zinc-blende CdTe (space group F-43m), +1% biaxial strain in the (111) plane by DFT (PBEsol) => strain-induced change in total energy 1.380 meV atom⁻¹, mean in-plane normal stress in the tension-positive convention 0.706 GPa
HfZrO4 (space group P-4m2, tetragonal), under biaxial strain of +2.4% in the (001) plane by PET-OMat-S (machine-learned potential) => strain-induced change in total energy 21.58 meV atom⁻¹, mean in-plane normal stress in the tension-positive convention 12.10 GPa
In3AlP2As2 (space group Amm2, orthorhombic), +0.5% uniaxial strain parallel to [001] by r2SCAN meta-GGA => strain-induced change in total energy 0.125 meV atom⁻¹, uniaxial stress σ (positive in tension) 0.313 GPa
TaAu (space group P4/nmm, tetragonal), -2.4% uniaxial strain parallel to [100] by r2SCAN meta-GGA (remark: doubtful) => strain-induced change in total energy 8.229 meV atom⁻¹
MgCdS2 (space group R3m), +1.5% biaxial strain in the (0001) plane by DFT (PBEsol) => strain-induced change in total energy 3.225 meV atom⁻¹, mean in-plane normal stress in the tension-positive convention 1.485 GPa
Ag2CuAsTe4 (space group I-4, tetragonal), under biaxial strain of +2% in the (110) plane, other dimensions fixed by HSE06 hybrid DFT => strain-induced change in total energy 7.069 meV atom⁻¹, mean in-plane normal stress in the tension-positive convention 1.804 GPa
TiMn2Fe5 (space group I4/mmm, tetragonal), under biaxial strain of +3% in the (001) plane by SevenNet-l3i5 (machine-learned potential) => strain-induced change in total energy 8.277 meV atom⁻¹, mean in-plane normal stress in the tension-positive convention 2.897 GPa
Cu2TeBr6 (space group R-3, rhombohedral), +2.4% [1-100] uniaxial strain, lateral dimensions fixed by r²SCAN+D3(BJ) => strain-induced change in total energy 1.852 meV atom⁻¹, uniaxial stress σ (positive in tension) 0.842 GPa
RuPd5 (space group C2/m), +1.6% uniaxial strain along [100], other dimensions held by MACE-MPA-0 (machine-learned potential) => strain-induced change in total energy 3.085 meV atom⁻¹, uniaxial stress σ (positive in tension) 3.980 GPa
Cd2Hg2STe3 (space group P3m1, trigonal), under biaxial strain of -1% in the (0001) plane by DFT (PBEsol) => strain-induced change in total energy 1.495 meV atom⁻¹, mean in-plane normal stress in the tension-positive convention -0.755 GPa
BaLaNO (space group R3m), +1.5% biaxial strain in the (10-10) plane by AM05 => strain-induced change in total energy 3.712 meV atom⁻¹, mean in-plane normal stress in the tension-positive convention 2.087 GPa
alpha-Al4SiC4, +2.25% uniaxial strain parallel to [11-20] by DFT-LDA => strain-induced change in total energy 5.573 meV atom⁻¹, uniaxial stress σ (positive in tension) 7.229 GPa
zinc-blende BeS, -2% uniaxial strain parallel to [110] by r²SCAN+D3(BJ) => strain-induced change in total energy 3.475 meV atom⁻¹, uniaxial stress σ (positive in tension) -3.785 GPa
PtS2Cl2 (space group C2/m, monoclinic), +2.4% uniaxial strain parallel to [010] by vdW-DF3-opt2 => strain-induced change in total energy 3.515 meV atom⁻¹, uniaxial stress σ (positive in tension) 2.400 GPa
RbMgTlF4 (space group I4mm, tetragonal), under biaxial strain of -2.4% in the (001) plane by DFT-LDA => strain-induced change in total energy 8.310 meV atom⁻¹, mean in-plane normal stress in the tension-positive convention -3.504 GPa
ceria (CeO2) (space group Fm-3m), +1% biaxial strain in the (001) plane by LAK => strain-induced change in total energy 2.774 meV atom⁻¹, mean in-plane normal stress in the tension-positive convention 3.813 GPa
In2TeS (space group Ima2, orthorhombic), under biaxial strain of +1.2% in the (001) plane by rev-vdW-DF2 => strain-induced change in total energy 1.314 meV atom⁻¹, mean in-plane normal stress in the tension-positive convention 0.585 GPa
ScCr2AlO6 (space group R3, rhombohedral), +0.8% uniaxial strain parallel to [0001] by CHGNet 0.3.0 (machine-learned potential) => strain-induced change in total energy 0.290 meV atom⁻¹, uniaxial stress σ (positive in tension) 1.216 GPa
SiSn (space group Fmmm, orthorhombic), under biaxial strain of +0.8% in the (010) plane by r2SCAN meta-GGA => strain-induced change in total energy 1.289 meV atom⁻¹, mean in-plane normal stress in the tension-positive convention 0.906 GPa
SrPb4Se4S (space group Immm, orthorhombic), under biaxial strain of -1% in the (100) plane by DFT (PBEsol) => strain-induced change in total energy 1.870 meV atom⁻¹, mean in-plane normal stress in the tension-positive convention -1.037 GPa
Ba4SbICl4 (space group Cm, monoclinic), +1% uniaxial strain parallel to [010] by DFT (PBEsol) => strain-induced change in total energy 0.307 meV atom⁻¹, uniaxial stress σ (positive in tension) 0.265 GPa
RuCu3Al5 (space group I-4m2, tetragonal), +2.4% uniaxial strain parallel to [100] by PET-OMat-S (machine-learned potential) => strain-induced change in total energy 1.862 meV atom⁻¹, uniaxial stress σ (positive in tension) 1.711 GPa
Cd5S3Se2 (space group Immm, orthorhombic), strained +0.75% in shear between [001] and [100] by PET-OMat-S (machine-learned potential) => strain-induced change in total energy 0.145 meV atom⁻¹, shear stress 0.266 GPa
PbGe7SeTe7 (space group Cm, monoclinic), -1.5% uniaxial strain parallel to [100] by SevenNet-0 (machine-learned potential) => strain-induced change in total energy 0.331 meV atom⁻¹, uniaxial stress σ (positive in tension) -0.255 GPa